Computed values

[r2SCAN] ordered Na0.5Li0.5RaF3 in P4/mmm, No. 123: net magnetization = 0.00 μB per atom
[LDA] fcc Ca (remark: doubtful: the average over energy may be far from the value at the Fermi level itself, and can even change the other way): D(E) averaged from about 0.2 eV below to about 0.2 eV above E_F = 1.240 states/eV per atom